Calculated properties

Formula & Symmetry & Method & Result \\
\hline
BaRuZn3 & Pm-3m & r²SCAN & energy above hull 27 meV/atom; cohesive energy 2.72 eV/atom; states at Fermi level 0.35 per eV per atom; unenhanced Sommerfeld coefficient 4.15 mJ/(mol K²); density 6.27 g/cm³ \\
CaAg2Ge2 & P4/nmm & r²SCAN & energy above hull 112 meV/atom; cohesive energy 3.34 eV/atom; states at Fermi level 0.36 per eV per atom; unenhanced Sommerfeld coefficient 4.25 mJ/(mol K²); density 6.45 g/cm³ \\
Co4Zn5 & I4/mmm & r²SCAN & energy above hull 66 meV/atom; cohesive energy 2.92 eV/atom; states at Fermi level 0.42 per eV per atom; unenhanced Sommerfeld coefficient 9.00 mJ/(mol K²); density 8.46 g/cm³ \\
Zn2InSb2 & I4/mmm & r2SCAN+rVV10 & energy above hull 139 meV/atom; cohesive energy 2.28 eV/atom; states at Fermi level 0.31 per eV per atom; unenhanced Sommerfeld coefficient 3.70 mJ/(mol K²); density 6.62 g/cm³; formation energy with spin-orbit coupling 0.036 eV/atom \\
BaBe13 & Fm-3c & r²SCAN & energy above hull 36 meV/atom; cohesive energy 3.64 eV/atom; states at Fermi level 0.11 per eV per atom; unenhanced Sommerfeld coefficient 3.8 mJ/(mol K²); density 2.82 g/cm³ \\
ScNiCuGa & F-43m & r²SCAN & energy above hull 50 meV/atom; cohesive energy 4.31 eV/atom; states at Fermi level 0.53 per eV per atom; unenhanced Sommerfeld coefficient 5.00 mJ/(mol K²); density 7.06 g/cm³ \\
La4Pd & I4/m & r²SCAN & energy above hull 51 meV/atom; cohesive energy 4.27 eV/atom; states at Fermi level 1.01 per eV per atom; unenhanced Sommerfeld coefficient 11.90 mJ/(mol K²); density 6.65 g/cm³ \\
YRh2Sb & P21/m & r²SCAN & energy above hull 74 meV/atom; cohesive energy 5.19 eV/atom; states at Fermi level 0.45 per eV per atom; unenhanced Sommerfeld coefficient 4.28 mJ/(mol K²); density 9.13 g/cm³; formation energy with spin-orbit coupling -0.795 eV/atom \\